Calculated properties

hexagonal Ge1 Ni2 in P63/mmc, (0001) surface, terminated by half a layer of Ni over NiGe / DFT (r2SCAN) / surface energy: 1.49 J/m2
orthorhombic Co1 Cu2 Ni3 Sn2 in Fmmm, at p = 6 GPa / DFT (PBEsol) / lowest optical phonon at the zone centre (negative if imaginary): 78.16 cm⁻¹
tetragonal Cu1 F6 Mg1 Zn1 in P42nm / hybrid DFT (HSE06) / theoretical band gap: 4.48 eV
Cd2HfO4 in C2/m / hybrid DFT (HSE06) / theoretical band gap: 3.25 eV
orthorhombic Au1 N1 Nb2 in Cmcm / DFT (r2SCAN) / nearest neighbours (Nb–N): 2.13 Å / nearest neighbours (Au–Au): 2.70 Å
orthorhombic Sc1 Y3 in Pmmn / DFT (r2SCAN) / energy of formation: 0.02 eV/atom
monoclinic Bi1 Ca1 Cl1 O2 in P21/m, for T = 600 K / DFT (r2SCAN) / cubic forces at classical thermal displacements percent of harmonic: 25 / four phonon percent of heat carrying phonons scattering: 16 / tunnelling percent of conductivity: 18
cubic BaSnO3 in Pm-3m / DFT (r2SCAN) / band edge's slope at 300 K (conduction edge at a fixed lattice): 0.12 meV/K / band edge's zero point shift (conduction edge at a fixed lattice): -50 meV / band edge's shift at 300 K (conduction edge at a fixed lattice): -20 meV